Formula, Space group, Functional, Average volume per atom [Å^3/atom]
cubic Ca8Ge, Fm-3m, DFT-r2SCAN, 41
Y2Ni2BeGe2, I4/mmm, r2SCAN+rVV10, 17